{"formula": "MnCoNi14", "sg": "Amm2", "xc": "r2SCAN + spin-orbit coupling", "orbital moments (spins along b, Co) [μB]": 0.074}
{"formula": "CrB-type CoZr", "xc": "r2SCAN + spin-orbit coupling", "orbital moments (spins along a, Zr) [μB]": 0.000, "orbital moments (spins along a, Co) [μB]": 0.039, "orbital moments (spins along b, Co) [μB]": 0.046}
{"formula": "hexagonal SnFe3Ti2", "sg": "P63/mmc, #194", "xc": "r2SCAN + spin-orbit coupling", "orbital moments (spins along a, Sn) [μB]": 0.003}
{"formula": "Ta6Fe5Ru", "sg": "Cmmm", "xc": "r2SCAN + spin-orbit coupling", "orbital moments (spins along a, Ru) [μB]": 0.008}
{"formula": "monoclinic Ir2RuCo2", "sg": "C2/m, #12", "xc": "r2SCAN + spin-orbit coupling", "orbital moments (spins along b, Co) [μB]": 0.071}
{"formula": "triclinic CrMgP2O7", "sg": "P-1, #2", "xc": "r2SCAN + spin-orbit coupling", "orbital moments (spins along [−0.03 −0.49 1], Cr) [μB]": -0.033}
{"formula": "tetragonal PdNi2Co", "sg": "P4/mmm, #123", "xc": "r2SCAN + spin-orbit coupling", "orbital moments (spins along c, Co) [μB]": 0.082, "orbital moments (spins along c, Ni) [μB]": 0.050, "orbital moments (spins along a, Co) [μB]": 0.078, "orbital moments (spins along a, Ni) [μB]": 0.056}
{"formula": "tetragonal RuCo2YC", "sg": "P4/mmm, #123", "xc": "r2SCAN + spin-orbit coupling", "orbital moments (spins along a, Co) [μB]": 0.039}
{"formula": "tetragonal Ni2CoTi3", "sg": "P4/mmm, #123", "xc": "r2SCAN + spin-orbit coupling", "orbital moments (spins along c, Co) [μB]": 0.038, "orbital moments (spins along a, Co) [μB]": 0.039, "orbital moments (spins along a, Ni) [μB]": 0.004}
{"formula": "tetragonal IrCo", "sg": "P4/mmm, #123", "xc": "r2SCAN + spin-orbit coupling", "orbital moments (spins along c, Co) [μB]": 0.061}
{"formula": "hexagonal MoVSe2S2", "sg": "P-6m2, #187", "xc": "r2SCAN + spin-orbit coupling", "orbital moments (spins along c, V) [μB]": -0.006, "orbital moments (spins along b, V) [μB]": -0.006}
{"formula": "AgInCr4Te8", "sg": "F-43m", "xc": "r2SCAN + spin-orbit coupling", "orbital moments (spins along a, Cr) [μB]": 0.015}
{"formula": "tetragonal RuCo2Mo", "sg": "P4/mmm, #123", "xc": "r2SCAN + spin-orbit coupling", "orbital moments (spins along c, Co) [μB]": 0.065, "orbital moments (spins along a, Co) [μB]": 0.059}
{"formula": "BaCrPdAs2", "sg": "I-4m2", "xc": "r2SCAN + spin-orbit coupling", "orbital moments (spins along c, Pd) [μB]": 0.031, "orbital moments (spins along a, Pd) [μB]": 0.026}
{"formula": "tetragonal ZnPtPdNi", "sg": "I-4m2, #119", "xc": "r2SCAN + spin-orbit coupling", "orbital moments (spins along c, Ni) [μB]": 0.067, "orbital moments (spins along a, Pt) [μB]": 0.065}
{"formula": "BiMn3O8", "sg": "P4332", "xc": "r2SCAN + spin-orbit coupling", "orbital moments (spins along a, Bi) [μB]": 0.008, "orbital moments (spins along a, Mn) [μB]": -0.018}
{"formula": "tetragonal FeNaI4", "sg": "I-4, #82", "xc": "r2SCAN + spin-orbit coupling", "orbital moments (spins along c, Fe) [μB]": 0.117, "orbital moments (spins along a, Fe) [μB]": 0.110}
{"formula": "cubic RuNiY2", "sg": "Fm-3m, #225", "xc": "r2SCAN + spin-orbit coupling", "orbital moments (spins along a, Y) [μB]": -0.002, "orbital moments (spins along a, Ni) [μB]": 0.037, "orbital moments (spins along a, Ru) [μB]": 0.011}
{"formula": "tetragonal Ir4CoLa2P3", "sg": "P-4m2, #115", "xc": "r2SCAN + spin-orbit coupling", "orbital moments (spins along c, Co) [μB]": 0.062, "orbital moments (spins along [110], Co) [μB]": 0.068}
{"formula": "HgMnTe2", "sg": "R3m", "xc": "r2SCAN + spin-orbit coupling", "orbital moments (spins along c, Mn) [μB]": 0.055, "orbital moments (spins along a, Mn) [μB]": 0.048}
{"formula": "monoclinic Cu2Ni5Co2", "sg": "C2/m, #12", "xc": "r2SCAN + spin-orbit coupling", "orbital moments (spins along b, Co) [μB]": 0.070}
{"formula": "ScHfFeCu", "sg": "P4mm", "xc": "r2SCAN + spin-orbit coupling", "orbital moments (spins along c, Fe) [μB]": 0.024, "orbital moments (spins along a, Sc) [μB]": 0.000}
{"formula": "rhombohedral SnCo3Mg2", "sg": "R-3m, #166", "xc": "r2SCAN + spin-orbit coupling", "orbital moments (spins along c, Co) [μB]": 0.086, "orbital moments (spins along a, Co) [μB]": 0.069}
{"formula": "tetragonal PtCo2Ti3", "sg": "P4/mmm, #123", "xc": "r2SCAN + spin-orbit coupling", "orbital moments (spins along c, Co) [μB]": 0.045, "orbital moments (spins along c, Pt) [μB]": 0.001, "orbital moments (spins along [110], Co) [μB]": 0.044}